Calculated properties

Calculations on Ir2 Te6 W1 (Cm) with r2SCAN+rVV10 (remark: the magnetic order is undecided) yield a total magnetic moment of 0.00 μB/formula unit.
Calculations on Al1 Tb2 (Pnma) with r²SCAN (remark: 4f moments left out) yield a magnetic moment of 0.00 μB per formula unit.
With r2SCAN+U, we obtain for LiMg2FeO4 (I4/mmm) a magnetic moment of 0.00 μB/formula unit.
Calculations on Ce3 Er1 Eu1 N5 (P21/m) with r²SCAN (remark: 4f moments left out; the magnetic order is undecided) yield a total spin moment of 8.45 μB/formula unit.
Calculations on MnWO3(SeO4) (P21/c) with HSE06+D3 yield a net moment of 0.00 μB/formula unit.
With r2SCAN+rVV10, we obtain for Pd1 Pt2 Tl3 (Cmmm) a magnetic moment of 0.00 μB per formula unit.
With r²SCAN, we obtain for GaNbMoO7 (R3) a total magnetic moment of 0.00 μB per formula unit.
With GGA-PBE, we obtain for Ca2 N3 Nb1 (C2/m) a magnetic moment of 0.00 μB/formula unit.
Calculations on Sb4TeSe5 (R3m) with r2SCAN+rVV10 yield a net moment per formula unit of 0.00 μB.
With r²SCAN, we obtain for Nd6 Se8 Tb1 (Fm-3m) (remark: 4f moments left out) a net moment of 0.00 μB/formula unit.
Calculations on scheelite-type LuAsO4 with r2SCAN+rVV10 yield a total moment μ_tot of 0.00 μB per formula unit.
Calculations on SrScFeMnO6 (R3) with PBE+U (remark: another spin order may be lower) yield a net moment of 8.0 μB/formula unit.
With r²SCAN, we obtain for As5 K2 Nd1 O15 (Cc) (remark: 4f moments left out) a net moment per formula unit of 0.00 μB.
Calculations on Al2 O1 Se2 (R-3m) with rev-vdW-DF2 yield a magnetic moment of 0.00 μB/formula unit.
With GGA-PBEsol, we obtain for B2 C1 Th1 (Pmma) a total spin moment of 0.00 μB per formula unit.
Calculations on Fe3 Ni5 (Amm2) with LAK (remark: another spin order may be lower) yield a total spin moment per formula unit of 12.20 μB.
With TASK, we obtain for Co1 Mn2 Ni3 (P3m1) (remark: another spin order may be lower) a magnetic moment per formula unit of 11.37 μB.
Calculations on Li4CoF7 (P1) with r2SCAN+U (remark: the magnetic order is undecided) yield a total spin moment of 0.00 μB per formula unit.
With HSE, we obtain for Ca7HgGe16O40 (P1) a total magnetic moment per formula unit of 0.00 μB.
Calculations on CsCuCl3 (R-3) with r2SCAN+rVV10 yield a total spin moment of 0.00 μB/formula unit.
With LDA+U, we obtain for ScFeO3 (P4mm) a net moment per formula unit of 0.00 μB.
With r2SCAN+rVV10, we obtain for orthorhombic Sr2Si a total magnetic moment of 0.00 μB per formula unit.
Calculations on InNbO4 (P2/c) with PBE0 yield a magnetic moment of 0.00 μB/formula unit.
With OFR2, we obtain for rock salt NpP a total moment μ_tot of 3.71 μB per formula unit.